formula; space group; theory; result
OsTcO6; P4/mmm; PET-OMat-S (machine-learned potential); conventional cell volume (8 atoms) 106.2 Å³
Zn2Mo3O8; P63mc; B3LYP; "unit cell volume 293.5 Å³; number of formula units Z 2"
InTl2; I4/mmm; HSE06 hybrid DFT; conventional cell volume (Z = 2) 174.7 Å³
PtNiTe4; P2/m; vdW-DF3-opt1; unit cell volume (6 atoms) 141.3 Å³
β-manganese pyrovanadate; C2/m; HSE06 hybrid DFT; "unit cell volume 282.9 Å³; number of atoms in the cell 22; volume per atom 12.86 Å³"
W6CdSnSe6; P-6; GGA-PBE; "cell volume 304.4 Å³; number of formula units Z 1"
Ti6CuSb2; P-62m; r2SCAN meta-GGA; volume of the unit cell (9 atoms) 158.8 Å³
Cu2HgSnSe3S; Cm; MACE-MPA-0 (machine-learned potential); "conventional cell volume 393.5 Å³; number of formula units Z 2"
Sr2BiNbO6; P4/mmm; LAK; volume of the unit cell (10 atoms) 157.0 Å³
C16H13Cl2N3S; C2/c; r2SCAN+rVV10; unit cell volume (Z = 4) 1495 Å³
rhombohedral aluminium fluoride; -; PET-OMat-S (machine-learned potential); "cell volume V (hexagonal axes) 278.0 Å³; number of formula units Z 6; volume per atom 11.58 Å³"
CrRh3; Pm-3m; PW91; "volume of the unit cell (4 atoms) 54.35 Å³; volume per atom 13.59 Å³"